Calculated properties

In2Te3 (Imm2, No. 44) by HSE06 + SOC -> intrinsic thermopower at 600 K with a scattering rate proportional to the density of states -714 uV/K, intrinsic thermopower at 900 K with a scattering rate proportional to the density of states -474 uV/K
AuNpN (P4/nmm) by r²SCAN -> net magnetic moment μ 0.99 μB per atom
Sn3Ag5Sr2 (Ibam, No. 72) by r²SCAN -> plasma frequency 2.98 eV, root-mean-square Fermi velocity 4.91 ×10⁵ m/s, ρ0 × λ 29.2 ×10⁻¹⁶ Ω m², minimum plasma energy ħω_p 2.62 eV, maximum plasma frequency 3.44 eV, ρλ product along the best axis 22.4 ×10⁻¹⁶ Ω m²
Na2NpF6 (P321) by r2SCAN+U -> largest spin magnetic moment in an atom-centered sphere 2.59 μ_B
SnGaAgTe4 (I-4, No. 82) by r2SCAN+rVV10 -> energy above the convex hull 11 meV atom⁻¹, cohesive energy 3.06 eV per atom, theoretical density 5.83 g cm⁻³, formation enthalpy with spin-orbit coupling -0.244 eV per atom
Al2O3 (R-3, No. 148) by r²SCAN -> electron DOS effective mass 0.41 m_e, 300 K effective density of conduction-band states NC 6.5e+18 per cm³, ΔE to next CB 3.00 eV, hole effective mass mh* 2.6 m_e, hole DOS mass mdh 11 m_e, effective valence band density of states (300 K) 9.6e+20 per cm³
PbPd5Ge (P4/mmm, No. 123) by PBEsol -> DOS near EF (about ±0.2 eV) 0.143 states/eV per atom, modulus of rigidity (Hill average) 59.22 GPa, Hill-averaged Young's modulus 158.4 GPa, C11 222.4 GPa, C12 148.4 GPa, C13 122.5 GPa
MgZr2S4 (P2/m) by r²SCAN -> ρλ along the worst axis 162 ×10⁻¹⁶ Ω m²